Computed values

compound; symmetry; case; functional; remark; result; measured
VPt; P4/mmm; -; PBEsol+DMFT; -; coefficient of the T-linear term in the electronic heat capacity 4.646 mJ/(mol K²); -
TiMoGaC; No. 186; -; DFT-r2SCAN; -; "E above hull 18 meV per atom; cohesion energy 5.76 eV per atom; density of states at the Fermi energy 0.41 per eV per atom; unrenormalised electronic heat capacity coefficient 3.92 mJ/(mol K²); density ρ 7.06 g/cm3"; -
Sn2TiTe6; C2/m; -; PBEsol+DMFT; -; coefficient of the T-linear term in the electronic heat capacity 14.877 mJ/(mol K²); -
Pd8AuSb2; No. 8; -; DFT-r2SCAN; -; "E above hull 53 meV per atom; cohesion energy 4.04 eV per atom; density of states at the Fermi energy 0.45 per eV per atom; unrenormalised electronic heat capacity coefficient 11.6 mJ/(mol K²); density ρ 11.61 g/cm3; formation energy per atom including spin-orbit coupling -0.281 eV per atom"; -
Mg2Pt4Cu2B; No. 139; -; DFT-r2SCAN; -; "E above hull 0.0 meV per atom; cohesion energy 5.06 eV per atom; density of states at the Fermi energy 0.22 per eV per atom; unrenormalised electronic heat capacity coefficient 4.68 mJ/(mol K²); density ρ 12.83 g/cm3; formation energy per atom including spin-orbit coupling -0.578 eV per atom"; -
MgMoN2; P63/mmc; at 6 GPa; PET-OMAD-S (machine-learned potential); -; "minimum optical phonon frequency ω_min at the Γ point (imaginary modes negative) 129.8 cm-1; direction-averaged CLTE at 300 K 4.914 10⁻⁶/K; α_⊥c(300 K) 4.198 10⁻⁶/K; linear thermal expansion coefficient parallel to the c axis at 300 K 6.346 10⁻⁶/K; Gruneisen gamma at 300 K 1.424; isobaric heat capacity at 300 K 65.84 J/(mol K)"; -
(010) VNiSi surface; No. 62; 3.5 Å film; PBEsol+DMFT; -; coefficient of the T-linear term in the electronic heat capacity 19.881 mJ/(mol K²); -
Zr3Ru3Ge2Si; P-62m; -; DFT-r2SCAN; -; "E above hull 0.0 meV per atom; cohesion energy 6.31 eV per atom; density of states at the Fermi energy 0.42 per eV per atom; unrenormalised electronic heat capacity coefficient 9.00 mJ/(mol K²); density ρ 8.52 g/cm3"; -
DyNiAl4; Cmcm; -; DFT-r2SCAN; -; "E above hull 0.0 meV per atom; density of states at the Fermi energy 0.32 per eV per atom; unrenormalised electronic heat capacity coefficient 4.56 mJ/(mol K²); density ρ 5.37 g/cm3"; -
La2Pd4Sb3P; P-4m2; -; DFT-r2SCAN; -; "E above hull 46 meV per atom; cohesion energy 4.48 eV per atom; density of states at the Fermi energy 0.33 per eV per atom; unrenormalised electronic heat capacity coefficient 7.7 mJ/(mol K²); density ρ 8.36 g/cm3; formation energy per atom including spin-orbit coupling -0.949 eV per atom"; -
HfIrPtNi; Pmmm; on the lattice of TiIrPtNi; PBEsol+DMFT; -; coefficient of the T-linear term in the electronic heat capacity 11.220 mJ/(mol K²); -
ScMnGe2; Pbam; -; DFT-r2SCAN; -; "E above hull 0.0 meV per atom; cohesion energy 4.31 eV per atom; density of states at the Fermi energy 0.37 per eV per atom; unrenormalised electronic heat capacity coefficient 3.48 mJ/(mol K²); density ρ 6.10 g/cm3"; -
NbZn2Tl; No. 123; -; PBEsol+DMFT; -; coefficient of the T-linear term in the electronic heat capacity 2.652 mJ/(mol K²); -
Ti4CrN4; No. 87; +1.2% biaxial strain in the (001) plane; PBEsol+DMFT; -; coefficient of the T-linear term in the electronic heat capacity 22.185 mJ/(mol K²); -
La12Co6Au; No. 204; -; DFT-r2SCAN; -; "E above hull 80 meV per atom; cohesion energy 4.23 eV per atom; density of states at the Fermi energy 0.89 per eV per atom; unrenormalised electronic heat capacity coefficient 40.1 mJ/(mol K²); density ρ 7.15 g/cm3; formation energy per atom including spin-orbit coupling -0.075 eV per atom"; -
BaCa2O3; P-3m1; -; r2SCAN, quasi-harmonic to first order, at constant pressure, with the electrons' part, if any; -; heat capacity at constant pressure at 300 K (r2SCAN) 135.6 J/(mol K); -
LuPu2O6; No. 71; -; r2SCAN+U; -; "E above hull 3 meV per atom; density of states at the Fermi energy 0.12 per eV per atom; unrenormalised electronic heat capacity coefficient 2.52 mJ/(mol K²); density ρ 11.17 g/cm3; density of states at the Fermi level with spin-orbit coupling 0.13 per eV per atom"; -
Ti3CoS6; No. 148; -; PBEsol+DMFT; -; coefficient of the T-linear term in the electronic heat capacity 32.10 mJ/(mol K²); Co0.3333TiS2 (alloy): Sommerfeld coefficient 30 mJ/(mol K²)
K3Sc3SnS8; R-3m; -; DFT-r2SCAN; -; "C_V at 50 K 81 J/(mol K); C_V at 100 K 206 J/(mol K); C_V at 200 K 314 J/(mol K); C_V at 298 K 344 J/(mol K); C_V at 600 K 366 J/(mol K); C_V at 1000 K 372 J/(mol K)"; -
TmMo6S8; No. 148; -; DFT-r2SCAN; -; "E above hull 0.0 meV per atom; density of states at the Fermi energy 0.37 per eV per atom; unrenormalised electronic heat capacity coefficient 12.9 mJ/(mol K²); density ρ 6.16 g/cm3"; -
(001) FeCo2Al8 surface; No. 71; 10.6 Å film; PBEsol+DMFT; not the ground state; coefficient of the T-linear term in the electronic heat capacity 13.86 mJ/(mol K²); -
La2TiNbGe2; No. 115; +1% biaxial strain in the (001) plane; PBEsol+DMFT; -; coefficient of the T-linear term in the electronic heat capacity 18.498 mJ/(mol K²); -
CoFeTa4O12; Cmmm; -; r2SCAN+U; -; "phonon contribution to the entropy (T = 50 K) 29 J/(mol K); phonon contribution to the entropy (T = 100 K) 94 J/(mol K); phonon contribution to the entropy (T = 200 K) 236 J/(mol K); phonon contribution to the entropy (T = 298 K) 358 J/(mol K); phonon contribution to the entropy (T = 600 K) 628 J/(mol K); phonon contribution to the entropy (T = 1000 K) 846 J/(mol K)"; -
HfRuFe4; No. 216; -; PBEsol+DMFT; -; coefficient of the T-linear term in the electronic heat capacity 103.74 mJ/(mol K²); -